Simulation summary

formula & space group & functional & mean interband ε2 from 800 to 2500 nm \\
\hline
Cu3InTe4 & P-4m2 & r2SCAN+rVV10 & 15 \\